{"formula": "BaIn₃Sn", "sg": "Cmcm", "case": "Sn-119 Mossbauer data", "xc": "r2SCAN", "Sn isomer shift δ (vs. CaSnO₃ or SnO₂) [mm/s]": 2.04, "ΔEQ(Sn) [mm/s]": -0.20, "Vzz(Sn) [×10²¹ V/m²]": 2.27, "(Vxx − Vyy)/Vzz at the Sn site": 0.59}
{"formula": "Cu₂CoSn₃S₈", "sg": "R3̄m", "case": "Sn-119 Mossbauer data", "xc": "r2SCAN", "Sn isomer shift δ (vs. CaSnO₃ or SnO₂) [mm/s]": 1.40, "ΔEQ(Sn) [mm/s]": 0.36, "Vzz(Sn) [×10²¹ V/m²]": 3.78, "(Vxx − Vyy)/Vzz at the Sn site": 1}
{"formula": "CuAl2-type iron distannide", "case": "Sn-119 Mossbauer data", "xc": "r2SCAN", "Sn isomer shift δ (vs. CaSnO₃ or SnO₂) [mm/s]": 2.14, "ΔEQ(Sn) [mm/s]": 0.92, "Vzz(Sn) [×10²¹ V/m²]": -10.8, "(Vxx − Vyy)/Vzz at the Sn site": 0.37}
{"formula": "VFeCoSn", "sg": "F4̄3m", "case": "Sn-119 Mossbauer data", "xc": "r2SCAN", "Sn isomer shift δ (vs. CaSnO₃ or SnO₂) [mm/s]": 1.16, "ΔEQ(Sn) [mm/s]": 0.00}